First-principles data

Hg$_3$VS$_2$F$_6$ (space group C2/m, monoclinic) by HSE06 -> sizes of the largest moments within atomic spheres (V) 0.77 μB
TlOBr (space group Pmmn, orthorhombic) by r2SCAN+rVV10 shifted to the HSE06 gap -> calculated onset above band gap 0.31 eV, onset of direct absorption at 10 per μm 2.70 eV, direct absorption at 589 nm 2.1 per μm, efficiency of an ideal solar cell 0.5 μm thick by direct absorption 20.0 %